We ran r2SCAN+rVV10 on tetragonal thallium monoselenide and found that its phonon free energy Fph(50 K) is 13 meV per atom, its phonon free energy Fph(100 K) is 3 meV per atom, its phonon free energy Fph(200 K) is -34 meV per atom, its phonon free energy Fph(298 K) is -82 meV per atom, its phonon free energy Fph(600 K) is -276 meV per atom and its phonon free energy Fph(1000 K) is -592 meV per atom.

We ran r2SCAN on BaCu(CO₃)F₂ [P6₃/m] and found that its phonon free energy Fph(50 K) is 78 meV per atom, its phonon free energy Fph(100 K) is 76 meV per atom, its phonon free energy Fph(200 K) is 63 meV per atom, its phonon free energy Fph(298 K) is 44 meV per atom, its phonon free energy Fph(600 K) is -52 meV per atom and its phonon free energy Fph(1000 K) is -231 meV per atom.

When Ag₃VSe₃S [R3m] is calculated with r2SCAN+rVV10, the phonon free energy Fph(50 K) is 28 meV per atom, the phonon free energy Fph(100 K) is 21 meV per atom, the phonon free energy Fph(200 K) is -4 meV per atom, the phonon free energy Fph(298 K) is -40 meV per atom, the phonon free energy Fph(600 K) is -193 meV per atom and the phonon free energy Fph(1000 K) is -455 meV per atom.

When Sr₃Ge₂B₆O₁₆ [P-1] is calculated with r2SCAN, the phonon free energy Fph(50 K) is 101 meV per atom, the phonon free energy Fph(100 K) is 100 meV per atom, the phonon free energy Fph(200 K) is 93 meV per atom, the phonon free energy Fph(298 K) is 81 meV per atom, the phonon free energy Fph(600 K) is 14 meV per atom and the phonon free energy Fph(1000 K) is -125 meV per atom.

We ran r2SCAN on KErO₂ [R-3m] and found that its phonon free energy Fph(50 K) is 48 meV per atom, its phonon free energy Fph(100 K) is 46 meV per atom, its phonon free energy Fph(200 K) is 33 meV per atom, its phonon free energy Fph(298 K) is 12 meV per atom, its phonon free energy Fph(600 K) is -95 meV per atom and its phonon free energy Fph(1000 K) is -293 meV per atom.

We ran r2SCAN on Nb₂CS MAX phase and found that its phonon free energy Fph(50 K) is 55 meV per atom, its phonon free energy Fph(100 K) is 53 meV per atom, its phonon free energy Fph(200 K) is 41 meV per atom, its phonon free energy Fph(298 K) is 21 meV per atom, its phonon free energy Fph(600 K) is -78 meV per atom and its phonon free energy Fph(1000 K) is -267 meV per atom.

We ran r2SCAN on LaGaOSe2 [Pca21] and found that its phonon free energy Fph(50 K) is 34 meV per atom, its phonon free energy Fph(100 K) is 30 meV per atom, its phonon free energy Fph(200 K) is 11 meV per atom, its phonon free energy Fph(298 K) is -18 meV per atom, its phonon free energy Fph(600 K) is -150 meV per atom and its phonon free energy Fph(1000 K) is -384 meV per atom.

When Mg₂Ir₅ZnB₂ [P4/mbm] is calculated with r2SCAN, the phonon free energy Fph(50 K) is 44 meV per atom, the phonon free energy Fph(100 K) is 41 meV per atom, the phonon free energy Fph(200 K) is 26 meV per atom, the phonon free energy Fph(298 K) is 1 meV per atom, the phonon free energy Fph(600 K) is -116 meV per atom and the phonon free energy Fph(1000 K) is -329 meV per atom.

We ran r2SCAN on CuMoO₃F₂ [P2₁/m] and found that its phonon free energy Fph(50 K) is 65 meV per atom, its phonon free energy Fph(100 K) is 63 meV per atom, its phonon free energy Fph(200 K) is 52 meV per atom, its phonon free energy Fph(298 K) is 34 meV per atom, its phonon free energy Fph(600 K) is -59 meV per atom and its phonon free energy Fph(1000 K) is -238 meV per atom.

When Mn₂₃C₆ [Fm-3m] is calculated with r2SCAN, the phonon free energy Fph(50 K) is 51 meV per atom, the phonon free energy Fph(100 K) is 49 meV per atom, the phonon free energy Fph(200 K) is 39 meV per atom, the phonon free energy Fph(298 K) is 20 meV per atom, the phonon free energy Fph(600 K) is -78 meV per atom and the phonon free energy Fph(1000 K) is -265 meV per atom.

When Gd3ScO6 [Cmc21] is calculated with r2SCAN, the phonon free energy Fph(50 K) is 57 meV per atom, the phonon free energy Fph(100 K) is 55 meV per atom, the phonon free energy Fph(200 K) is 44 meV per atom, the phonon free energy Fph(298 K) is 25 meV per atom, the phonon free energy Fph(600 K) is -72 meV per atom and the phonon free energy Fph(1000 K) is -256 meV per atom.

We ran r2SCAN on LiSbS₂ [C2/c] and found that its phonon free energy Fph(50 K) is 30 meV per atom, its phonon free energy Fph(100 K) is 25 meV per atom, its phonon free energy Fph(200 K) is 4 meV per atom, its phonon free energy Fph(298 K) is -29 meV per atom, its phonon free energy Fph(600 K) is -170 meV per atom and its phonon free energy Fph(1000 K) is -417 meV per atom.